formula, symmetry, theory, E_form [eV atom⁻¹]
rhombohedral Li₂MgCdN₂, "R3m, No. 160", r2SCAN meta-GGA, -0.45